DFT results

Ac1 Rb2 Te4 Y1 (space group P2/m) | r2SCAN+SOC | unit-cell volume (Z = 1) 326.7 Å³